DFT results

CdSb2Se2S2 [Pnma, No. 62], (101) surface plane by r2SCAN+D4 → surface energy 0.31 J/m²